DFT results

Sc3Ta5B18 [R32] by r2SCAN -> total magnetic moment 0.00 μB/formula unit
Na4CoO4 [Cmcm] by r2SCAN -> net moment 0.00 μB/formula unit
NaCu3S3 [R-3] by r2SCAN -> magnetic moment 0.00 μB/formula unit
Ti3VCo4 [P4/mmm] by r2SCAN -> magnetic moment per formula unit 4.77 μB
CsZnAmTe3 [Cmcm] by r²SCAN+rVV10 -> total spin moment per formula unit 0.00 μB
LLF [I41/a] by r2SCAN -> magnetic moment per formula unit 0.00 μB
RuGaH6 [R-3] by LDA (remark: another spin order may be lower) -> total moment μ_tot 0.90 μB per formula unit
CaZnAs2 [Imm2] by r²SCAN+rVV10 -> total magnetic moment 0.00 μB per formula unit
MgCd2RuO6 [P21/c] by r2SCAN -> magnetic moment per formula unit 2.0 μB
CaNi2F6 [Pbcn] by r2SCAN -> magnetic moment per formula unit 0.00 μB
SrCoH3 [Pm-3m] by r2SCAN -> net magnetic moment 0.00 μB/formula unit
Rb4MoS4 [P-43m] by LDA (remark: another spin order may be lower) -> magnetic moment 2.00 μB per formula unit
K2PtS2 [Immm] by PBE -> total magnetic moment per formula unit 0.00 μB
BiNiO3 [R3] by r2SCAN -> net moment per formula unit 0.00 μB
Lu2MoO6 [P2/c] by r²SCAN+U -> magnetic moment 0.00 μB per formula unit
Gd3Pd2P4 [R-3m] by r2SCAN -> total magnetic moment 0.00 μB per formula unit
Tl2HfS3 [P21/m] by r2SCAN -> magnetic moment per formula unit 0.00 μB
La4ZrN5 [I4] by PBEsol -> net moment per formula unit 0.00 μB
ThNi3 [Immm] by r²SCAN+rVV10 (remark: the magnetic order is undecided) -> total magnetic moment 0.3 μB/formula unit
TiNbMn4 [F-43m] by LDA -> total magnetic moment per formula unit 0.00 μB
TlMgVBr6 [C2] by r²SCAN+U+rVV10 -> magnetic moment 2.00 μB per formula unit
Pb8Ti15TcO39N [Cm] by r²SCANh (remark: the magnetic order is undecided) -> magnetic moment 2.00 μB/formula unit
AgCuS [Cmcm] by r²SCAN+rVV10 -> total magnetic moment 0.00 μB/formula unit
Fe2Bi3SbF16 [Cm] by PBEsol (remark: another spin order may be lower) -> total spin moment 8.00 μB per formula unit
BaLa2O2 [I4/mmm] by r2SCAN -> net magnetic moment 0.00 μB/formula unit
CoCu2 [Fm-3m] by PBE (remark: another spin order may be lower) -> total spin moment 1.74 μB/formula unit
BaMn4FeGaAs2 [P4/mmm] by r2SCAN -> total spin moment per formula unit 0.00 μB
Sr3Al2P4 [C2/c] by r2SCAN -> net magnetic moment 0.00 μB per formula unit
GdYO2F2 [C2/m] by r²SCANh (remark: another spin order may be lower) -> total magnetic moment per formula unit 7.00 μB
Tl2AlCrF6 [I4/mmm] by r²SCAN+U -> magnetic moment 0.00 μB per formula unit
NaFeS2 [P41212] by r2SCAN -> total spin moment 0.00 μB/formula unit
TaCrP [P-62m] by r2SCAN -> net magnetic moment 0.00 μB per formula unit